Simulation summary

Calculations on C5 Ge1 Si5 Sn1 [#156] with rev-vdW-DF2 yield a volume of the unit cell (Z = 1) of 156.0 Å³.
With PBEsol, we obtain for BaSrCu2S2F2 [P4mm] a volume of the unit cell (8 atoms) of 138.2 Å³ and a volume per atom of 17.28 Å³.
With PET-OMat-S (machine-learned potential), we obtain for Ca1 Cd1 O4 V1 [#8] a volume of the unit cell of 199.7 Å³ and a number of atoms in the cell of 14.
With r2SCAN, we obtain for Al2 As1 In4 N5 [#156] a volume of the unit cell (Z = 1) of 188.0 Å³.